With DFT (r2SCAN), we obtain for Ge2 Pd1 Sc6 (space group P-62m, no. 189) a net magnetization of 0.3 μB per atom.

With DFT (r2SCAN), we obtain for Al3 Pd2 (space group I4/mmm, no. 139) a plasma frequency of 6.12 eV, a root-mean-square Fermi velocity of 9.47 ×10⁵ m/s, a resistivity–mean free path product (ρλ) of 13.1 ×10⁻¹⁶ Ω m², a smallest principal plasma frequency of 5.12 eV, a largest intraband plasma frequency of 6.56 eV and a ρλ product along the best axis of 11.9 ×10⁻¹⁶ Ω m².

With DFT (r2SCAN), we obtain for ZrNi3Zn9 (space group C2/m) a C46 of -1.1 GPa.

Calculations on tungsten dinitride (space group P6422, no. 181) with optB88-vdW yield a theoretical band gap of 0.9 eV.

Calculations on lead at the scandium position (PbSc) in strontium scandate (space group Cmcm, no. 63) (1 out of 12) with r²SCAN+rVV10 yield a substitution energy E_sub of 7.9 eV.

With DFT (r2SCAN), we obtain for Al1 Ga5 Sc1 (space group P4/mmm, no. 123) a 3d-projected local density of states at the Fermi level per eV per scandium atom of 0.46, a 4s-projected local density of states at the Fermi level per eV per gallium atom of 0.11, a 4p-projected local density of states at the Fermi level per eV per gallium atom of 0.23 and a 3p-projected local density of states at the Fermi level per eV per aluminum atom of 0.091.

With r²SCAN with spin–orbit coupling, we obtain for B7 W1 Y3 (space group Cmcm, no. 63) (remark: The undoped crystal's own electrons and holes change the coefficient by 10 μV/K or more up to 10²¹ per cm³ at 300 K, up to 10²¹ at 600 K and up to 10²¹ at 900 K, and the second set's often at heavier doping and lower temperature too. Those values, of which some even have their sign reversed, hang on the overlap, and on giving electrons and holes the same relaxation time. r2SCAN can close a real gap. HSE06 gives these bands no gap) a conductivity-to-relaxation-time ratio (undoped, c direction, 300 K) of 34 ×10¹⁸ per Ω m s, a conductivity-to-relaxation-time ratio (undoped, c direction, 600 K) of 42 ×10¹⁸ per Ω m s and a conductivity-to-relaxation-time ratio (undoped, c direction, 900 K) of 49 ×10¹⁸ per Ω m s.

With r²SCAN+rVV10, we obtain for Ge1 Se2 Zn1 (space group R3m, no. 160) an energy above hull (E_hull) of 102 meV per atom, an atomisation energy per atom of 3.22 eV/atom and a mass density of 5.20 g/cm^3.

With DFT (r2SCAN), we obtain for NaAc(CN2)2 (space group I422) an energy above hull (E_hull) of 5 meV per atom, an atomisation energy per atom of 5.69 eV/atom, a mass density of 5.00 g/cm^3 and a formation energy with SOC of -0.812 eV/atom.

With DFT (r2SCAN), we obtain for the (100) facet of Pd1 Sb3 Zr2 (space group P-4m2, no. 115) (top layer a half layer of ZrSb2, then ZrPdSb) a specific surface energy of 1.3 J m-2.

With r²SCAN+rVV10, we obtain for MnCo2Al (space group Fm-3m) (+1.2% biaxial strain in the (111) plane) a net magnetization of 1.0 μB per atom. When unstrained MnCo2Al (L2_1 Heusler, Fm-3m) is measured, the saturation moment per atom is 1.01 μB.

With PET-OMat-S+D3(BJ) (machine-learned potential), we obtain for HgZn3S3Se (space group R3m) a bulk elastic modulus of 67 GPa.

Calculations on B2 Mg2 Pt5 Zn1 (space group P4/mbm, no. 127) with DFT (r2SCAN) yield a formation energy from the elements of -0.6 eV/atom.

Calculations on N32 Ti1 Zn16 Zr15 (space group Pm, no. 6) with r²SCAN, of the electrons alone, at long wavelengths yield a refr. index of 2.590 and a double refraction of 0.105.

With DFT (r2SCAN), we obtain for Sr2AgAuO4 (space group C2/m) a mn* at 17° to the bc-plane normal of 0.60 m_e, an electron effective mass along [010] of 2.8 m_e and an electron effective mass in a direction tilted 17 degrees from the c axis of 4.2 m_e.

With r²SCAN+rVV10, we obtain for La4Sb2O (space group I4/mmm) a wavelength at the reflectance minimum of 470 nm and a reflectivity at the dip of 28 %.

With r²SCAN+rVV10, we obtain for Ga3OCl4 (space group P-1) a cell volume per atom of 24 A^3/atom.

With MVS, we obtain for the (100) surface of FrRb4H5 (space group Immm) (6.4 Å film) a surface electron affinity (EA) of 0.4 eV.

Calculations on cation-ordered rock-salt trilithium niobate with DFT (r2SCAN) yield an electron effective mass of 1.90 m_e.

With r²SCAN and r²SCAN+rVV10, we obtain for As1 K1 Zn1 (space group P-6m2, no. 187) a largest linear electro-optic coefficient of 2.88 pm/V, a maximum n³r of 95.6 pm/V and a highest n³r normalized by the relative permittivity in the field direction of 6.80 pm/V.

Calculations on Ti6Si2P (space group P-62m) with DFT (r2SCAN) yield a net magnetization of 0.0 μB per atom.

Calculations on defect chalcopyrite HgAl2Te4 with r²SCAN+rVV10 yield a formation energy from the elements of -0.5 eV/atom.

With DFT (r2SCAN), we obtain for δ′-SrSiO3 (space group P21/c) a net magnetization of 0.0 μB per atom.

With DFT (r2SCAN), we obtain for Cu1 Ga2 Sc3 (space group P4/mmm, no. 123) a Vzz at the Cu nucleus of 1.19 ×10²¹ V/m², a (Vxx − Vyy)/Vzz at the Cu site of 0.00, a Cu quadrupolar coupling constant CQ (absolute value) of 6.31 MHz, a Cu NQR frequency ν_NQR (highest line) of 3.16 MHz, a Vzz at the Ga nucleus of -4.30 ×10²¹ V/m² and a (Vxx − Vyy)/Vzz at the Ga site of 0.00.

Calculations on Zn3BeSi2O8 (space group C2) with fully quasi-harmonic phonons in HSE06 (with r²SCAN's k-mesh correction) yield an average linear thermal expansion coefficient at 300 K (HSE06, full QHA) of 3.7 ppm/K.

Calculations on holes in KAlF4 (space group P4/mmm) with r²SCAN with spin–orbit coupling (remark: The holes are so heavy that they may hop rather than move in bands, which the calculation assumes) yield an absolute Seebeck coefficient S(T = 900 K) at doping level N = 1e+18 cm⁻³ of 916 μV/K, an absolute Seebeck coefficient S(T = 900 K) at doping level N = 1e+19 cm⁻³ of 718 μV/K, an absolute Seebeck coefficient S(T = 900 K) at doping level N = 1e+20 cm⁻³ of 520 μV/K and an absolute Seebeck coefficient S(T = 900 K) at doping level N = 1e+21 cm⁻³ of 321 μV/K.

With DFT (r2SCAN), we obtain for La6SnO12 (space group P-1) a C24 of -7.2 GPa, a C25 of -1.9 GPa, a C26 of 1.1 GPa, a C34 of -0.1 GPa, a C35 of 1.3 GPa and a C36 of -1.5 GPa.

With r²SCAN with spin–orbit coupling, we obtain for electrons in Nb4 O11 Sr1 (space group P6322, no. 182) a peak thermoelectric power factor per relaxation time at 300 K of 15 ×10¹⁰ W/(m K² s), a peak thermoelectric power factor per relaxation time at 600 K of 24 ×10¹⁰ W/(m K² s) and a peak thermoelectric power factor per relaxation time at 900 K of 27 ×10¹⁰ W/(m K² s).

Calculations on K3 Sb1 Se3 (space group P213, no. 198) with r²SCAN+rVV10 yield a maximum phonon frequency of 227 1/cm, a frequency of the uppermost LO branch as q → 0 of 227 1/cm, an average phonon frequency of 112 1/cm, a Debye characteristic temperature from the first moment of the phonon spectrum of 215 K, a widest gap in the phonon density of states of 39 1/cm and a ZPE of 20.8 meV per atom.

With r²SCAN+rVV10, we obtain for Ba3 Br1 Ga1 S4 (space group Pnma, no. 62) an average QTAIM atomic volume of Ba of 26.6 Å^3, an average QTAIM atomic volume of Ga of 11.5 Å^3, an average QTAIM atomic volume of S of 31.4 Å^3 and an average QTAIM atomic volume of Br of 35.4 Å^3.

With rVV10, we obtain for S4 Te2 Zr3 (space group P3m1, no. 156) a D(E) averaged from about 0.2 eV below to about 0.2 eV above EF of 0.285 states/eV per atom.

Calculations on Hf1 O6 Ta1 V1 (space group P42nm, no. 102) (temp. 600 K) with r²SCAN+U yield a 50% quantile of the κL-weighted phonon frequency distribution for a 100 nm grain size of 79 1/cm and a 90% quantile of the κL-weighted phonon frequency distribution for a 100 nm grain size of 247 1/cm.